Calculated properties

r2SCAN run on CuEuGa2 [Cmcm] finished: enthalpy of formation = -0.46 eV atom⁻¹